First-principles data

- MgRhIrSi in F-43m: r²SCAN real relative permittivity (n² − k²) at 633 nm 2.7, imaginary relative permittivity (2nk) at 633 nm 15
- Sc12Ni5Ga in Immm: r²SCAN real relative permittivity (n² − k²) at 633 nm -2.1, imaginary relative permittivity (2nk) at 633 nm 18
- La3CoIn in P6_3/mmc: r²SCAN real relative permittivity (n² − k²) at 633 nm -3.9, imaginary relative permittivity (2nk) at 633 nm 19
- MnRhPtGa in I-4m2: r²SCAN real relative permittivity (n² − k²) at 633 nm 4.7, imaginary relative permittivity (2nk) at 633 nm 28
- YRh3Sn2 in P6mm: r²SCAN real relative permittivity (n² − k²) at 633 nm -4.5, imaginary relative permittivity (2nk) at 633 nm 14
- Zr4Rh7Si6 in Im-3m: r²SCAN real relative permittivity (n² − k²) at 633 nm 6.9, imaginary relative permittivity (2nk) at 633 nm 24
- CuAg2 in I4/mmm: r²SCAN real relative permittivity (n² − k²) at 633 nm -15, imaginary relative permittivity (2nk) at 633 nm 2.6
- Y4Bi2AsSe in P2/m: r²SCAN+rVV10 real relative permittivity (n² − k²) at 633 nm 8.1, imaginary relative permittivity (2nk) at 633 nm 8.8
- V3NiIr2 in Cmmm: r²SCAN real relative permittivity (n² − k²) at 633 nm 5.2, imaginary relative permittivity (2nk) at 633 nm 41
- Ti9NbAl2 in P4/mmm: r²SCAN real relative permittivity (n² − k²) at 633 nm -2.5, imaginary relative permittivity (2nk) at 633 nm 21
- BaAu2Zn9 in I41/amd: r²SCAN real relative permittivity (n² − k²) at 633 nm -11, imaginary relative permittivity (2nk) at 633 nm 29
- V5RhIr4 in P4/mmm: r²SCAN real relative permittivity (n² − k²) at 633 nm 7.8, imaginary relative permittivity (2nk) at 633 nm 36
- HoZnSn2 in P4/nmm: r²SCAN real relative permittivity (n² − k²) at 633 nm 5.1, imaginary relative permittivity (2nk) at 633 nm 25
- ScPd6In5 in Cmmm: r²SCAN real relative permittivity (n² − k²) at 633 nm -3.8, imaginary relative permittivity (2nk) at 633 nm 13
- Ca2RhIr3Ga4 in P-4m2: r²SCAN real relative permittivity (n² − k²) at 633 nm -4.7, imaginary relative permittivity (2nk) at 633 nm 24
- Cu4SnGe in Cmcm: r²SCAN real relative permittivity (n² − k²) at 633 nm -17, imaginary relative permittivity (2nk) at 633 nm 15
- Ca2YAl in P4mm: r²SCAN real relative permittivity (n² − k²) at 633 nm -9.2, imaginary relative permittivity (2nk) at 633 nm 12
- LaAg10Al2 in Fmmm: r²SCAN real relative permittivity (n² − k²) at 633 nm -15, imaginary relative permittivity (2nk) at 633 nm 13
- V5CoIr4 in P4/mmm: r²SCAN real relative permittivity (n² − k²) at 633 nm 8.9, imaginary relative permittivity (2nk) at 633 nm 33
- Heusler Pd2ZrAl: r²SCAN real relative permittivity (n² − k²) at 633 nm 1.8, imaginary relative permittivity (2nk) at 633 nm 9.3
- YPt2In2 in P-3m1: r²SCAN real relative permittivity (n² − k²) at 633 nm -0.71, imaginary relative permittivity (2nk) at 633 nm 25
- ZrTiFe4 in F-43m: r²SCAN real relative permittivity (n² − k²) at 633 nm -2.4, imaginary relative permittivity (2nk) at 633 nm 29
- Zn6Sb in P4/mmm: r²SCAN real relative permittivity (n² − k²) at 633 nm -24, imaginary relative permittivity (2nk) at 633 nm 18
- BaPd2SnBi in P21/m: r²SCAN+rVV10 real relative permittivity (n² − k²) at 633 nm -6.8, imaginary relative permittivity (2nk) at 633 nm 14